{"compound": "Zr₂BrCl₃I₄", "space_group": "P1, no. 1", "method": "HSE06+D3", "average Cl nearest-neighbor distance [Å]": 2.322}